r²SCAN+rVV10 run on Cs2BeGeSe4 (space group Fddd) finished: unit-cell volume = 2044 Å³, number of formula units Z = 8, volume per atom = 31.93 Å³
r²SCAN+rVV10 run on C16H16CuO4 (space group P-1) finished: unit-cell volume = 677.8 Å³, number of formula units Z = 2
r²SCAN run on LaRh3Cu2 (space group P6/mmm) finished: unit-cell volume = 99.06 Å³, number of atoms in the cell = 6
HSE06 run on CdHg2S3 (space group Cc) finished: unit-cell volume (Z = 4) = 619.3 Å³
r²SCAN run on Sr2CuCoO4 (space group Pmmm) finished: unit-cell volume = 106.4 Å³, number of formula units Z = 1
r²SCAN run on GaGeO2N (space group C2/m) finished: unit-cell volume = 208.2 Å³, number of atoms in the cell = 20
r²SCAN run on SrSmAlO4 (space group I4mm) finished: unit-cell volume (14 atoms) = 169.5 Å³
PET-OMat-S (machine-learned potential) run on BaMnFeP2 (space group I-4m2) finished: unit-cell volume = 185.1 Å³, number of formula units Z = 2, volume per atom = 18.51 Å³